First-principles data

* palladium (Pd) in Im-3m: r²SCAN unit-cell volume (2 atoms) 30.16 Å³
* B2 neptunium monoarsenide: HSE06 cell volume V (Z = 1) 46.51 Å³
* GaAl3Sb4 in I-42m: PET-OMAD-S (machine-learned potential) cell volume V 463.8 Å³, number of formula units Z 2
* Zr2SiC in P6_3/mmc: PET-MAD-S 1.6 (machine-learned potential) unit-cell volume 130.4 Å³, number of formula units Z 2
* AcRh3B in Pm-3m: r²SCAN conventional cell volume 80.65 Å³, number of formula units Z 1
* In3AlN3As in Pm: PET-OMat-S (machine-learned potential) unit-cell volume 139.4 Å³, number of formula units Z 1
* TlFeS2 in C2/m: r²SCAN (remark: not the ground state; doubtful) unit cell volume 353.7 Å³, number of atoms in the cell 16
* HfNi2B2 in Fmmm: PBEsol volume of the conventional unit cell 199.7 Å³, number of atoms in the cell 20, volume per atom 9.984 Å³
* CaCu5-type NdPt5: SevenNet-l3i5 (machine-learned potential) unit-cell volume (6 atoms) 113.2 Å³, volume per atom 18.87 Å³
* BaSn2 in P6_3/mmc: LDA volume of the conventional unit cell (6 atoms) 204.1 Å³
* calcium fluoride hydride (CaHF) in F-43m: PBEsol cell volume 157.3 Å³, number of atoms in the cell 12, volume per atom 13.11 Å³
* nickel monoxide (NiO) in R-3m: SevenNet-l3i5 (machine-learned potential) unit-cell volume (hexagonal axes, 6 atoms) 56.50 Å³, volume per atom 9.417 Å³
* titanium aluminium carbide 312 MAX phase: LAK volume of the unit cell (12 atoms) 154.3 Å³, volume per atom 12.86 Å³
* Cs2Ag2SiC3 in Pmm2: MACE-MPA-0 (machine-learned potential) unit cell volume 268.4 Å³, number of formula units Z 1
* MgCd2S3 in I-4m2: PET-OMAD-S (machine-learned potential) unit cell volume 287.6 Å³, number of atoms in the cell 12
* HfZrTiS6 in R3: LDA unit cell volume (hexagonal axes, 27 atoms) 531.5 Å³
* Sr2MgGa2As4 in C2/m: SevenNet-0 (machine-learned potential) cell volume 443.1 Å³, number of atoms in the cell 18, volume per atom 24.62 Å³
* CsRb2Au3P2 in R-3m: SCAN cell volume V (hexagonal axes, Z = 3) 714.8 Å³
* Ta5In3 in P4/mmm: PBE cell volume (Z = 1) 172.2 Å³
* Ta3V8W in R3m: PET-OMat-S (machine-learned potential) conventional cell volume (hexagonal axes) 537.3 Å³, number of formula units Z 3
* Bi3Sb2S in C2/m: SOGGA volume of the unit cell 342.0 Å³, number of atoms in the cell 12
* ScMg6Y in P4/mmm: HSE06 unit cell volume (8 atoms) 193.8 Å³
* corundum-type indium sesquioxide in R-3c: r²SCAN unit cell volume (hexagonal axes) 384.8 Å³, number of atoms in the cell 30
* W4FeCoB4 in C2/m: MACE-MPA-0 (machine-learned potential) cell volume 208.2 Å³, number of atoms in the cell 20
* Cu2In2Te3S in C2: HSE06 unit cell volume 449.6 Å³, number of formula units Z 2
* Li5Sr4Mg11P4 in P4/nmm: r²SCAN unit cell volume (48 atoms) 1063 Å³
* HfZrMoAu in F-43m: r²SCAN conventional cell volume (Z = 4) 300.7 Å³, volume per atom 18.80 Å³
* YMn2Zn in R3m: PBEsol unit cell volume (hexagonal axes) 198.7 Å³, number of atoms in the cell 12
* HfZr2GeO8 in Amm2: PBEsol volume of the conventional unit cell (Z = 2) 259.2 Å³
* RbMg4P2As in P4/mmm: AM05 volume of the conventional unit cell (Z = 1) 200.2 Å³
* Ca2Ni4AgBi3 in P-4m2: PET-OMat-S (machine-learned potential) volume of the unit cell (10 atoms) 210.8 Å³
* YNi5Ge2Si in Cmcm: r²SCAN unit-cell volume (36 atoms) 504.4 Å³, volume per atom 14.01 Å³